Computed values

crystal	symmetry	theory	remark	result
Zr₆CdPb	P6̄m2	r²SCAN	-	total magnetic moment 0.00 μB/formula unit
Sr₃EuRhO₆	R3̄c	r²SCAN	-	net moment per formula unit 0.00 μB
Ca₅MnO₆	C2/m	r2SCAN+U	-	magnetic moment 0.00 μB/formula unit
LaMnRhO₄	P2₁	r2SCAN+U	-	total moment μ_tot 0.00 μB per formula unit
RbCuGaF₆	P312	rSCAN	another spin order may be lower	magnetic moment 1.00 μB per formula unit
Li2Os3B2	Pbam	PBE	-	magnetic moment 0.00 μB per formula unit
RbAc₂GaS₅	I4/mcm	r²SCAN	-	net magnetic moment 0.00 μB per formula unit
ZnGeSb2	R3m	r2SCAN+D4	-	magnetic moment per formula unit 0.00 μB
CuAlSb₄O₁₂	P2/m	HSE06	-	magnetic moment 0.08 μB per formula unit
Cu2ZnGeSeS3	Cm	r²SCAN	-	net magnetic moment 0.00 μB/formula unit
ScIr2Co	P4/mmm	PBEsol+SOC	another spin order may be lower	total moment μ_tot 0.64 μB per formula unit
K₅TlV₂O₇	Pc	r²SCAN	another spin order may be lower	magnetic moment per formula unit 2.01 μB
MgCoO₃	R3̄	AM05	other calculations of this phase find no net moment	magnetic moment 1.0 μB per formula unit
NiCu₄P₂	Ibam	r2SCAN+rVV10	-	total spin moment 0.00 μB/formula unit
Mg₂CdTeSe₂	Imm2	r2SCAN+rVV10	-	magnetic moment 0.00 μB per formula unit
Cr₂ZnGe	Fm3̄m	r²SCAN	-	total spin moment 0.00 μB/formula unit
MgZrN2	P3m1	r²SCAN	-	total spin moment 0.00 μB/formula unit
aluminum selenide (Al₂Se₃)	Cmc2₁	r²SCAN	-	net magnetic moment 0.00 μB per formula unit
Na₃Mn₂TaSe₆	C2/m	r²SCAN	-	magnetic moment 0.00 μB per formula unit
YbB2	P6/mmm	r²SCAN	the magnetic order is undecided	total spin moment 0.00 μB per formula unit
Ag₂Cu₃O₆	P1̄	r²SCAN	-	net moment 0.00 μB/formula unit
Tl₃FeCl₅	I4/mcm	r²SCAN	-	total moment μ_tot 0.00 μB per formula unit
CrThS₃	Pnma	PBEsol	-	M_tot per f.u. 0.00 μ_B
SrYb₄Si₅O₁₇	P2₁/m	r²SCAN	the magnetic order is undecided	magnetic moment per formula unit 0.00 μB